{"formula": "Y6Ag5Bi", "sg": "Immm", "xc": "r2SCAN", "g(EF) [per eV per atom]": 0.70}
{"formula": "La2YO3", "sg": "P-3m1", "xc": "r2SCAN", "g(EF) [per eV per atom]": 0.48}
{"formula": "Ca4PdAu3", "sg": "I4/mmm", "xc": "r2SCAN", "g(EF) [per eV per atom]": 0.60}
{"formula": "Ca2YRh4Sb3", "sg": "P-4m2", "xc": "r2SCAN", "g(EF) [per eV per atom]": 0.44}
{"formula": "Y2MgSb4", "sg": "P-4m2", "xc": "r2SCAN+rVV10", "g(EF) [per eV per atom]": 0.25}
{"formula": "Sr2Sn3Ge", "sg": "Pmm2", "xc": "r2SCAN", "g(EF) [per eV per atom]": 0.33}
{"formula": "Ca2AuIn3", "sg": "Pmm2", "xc": "r2SCAN", "g(EF) [per eV per atom]": 0.31}
{"formula": "Nb5Rh6Pd", "sg": "Immm", "xc": "r2SCAN", "g(EF) [per eV per atom]": 0.89}
{"formula": "Ca4Zn", "sg": "I4/mmm", "xc": "r2SCAN", "g(EF) [per eV per atom]": 1.04}
{"formula": "Cu3Te2Se", "sg": "Imm2", "xc": "r2SCAN", "g(EF) [per eV per atom]": 0.71}
{"formula": "CrPd5Au6", "sg": "Immm", "xc": "r2SCAN", "g(EF) [per eV per atom]": 0.46}
{"formula": "Sr6CuAu2", "sg": "Pnnm", "xc": "r2SCAN", "g(EF) [per eV per atom]": 0.58}
{"formula": "K4Ce3HfSe8", "sg": "R-3m", "xc": "r2SCAN+rVV10", "g(EF) [per eV per atom]": 0.46}
{"formula": "CaZr2Pt2", "sg": "I4/mmm", "xc": "r2SCAN", "g(EF) [per eV per atom]": 0.45}
{"formula": "TaNbFe4", "sg": "F-43m", "xc": "r2SCAN", "g(EF) [per eV per atom]": 1.04}
{"formula": "Mg3Zr5", "sg": "Pmm2", "xc": "r2SCAN", "g(EF) [per eV per atom]": 0.77}